| Formula | Space group | Theory | Total spin moment per formula unit [μB] |
|---|---|---|---|
| NiZrSe5 (nickel zirconium selenide) | Cmcm, No. 63 | r2SCAN+rVV10 | 0.00 |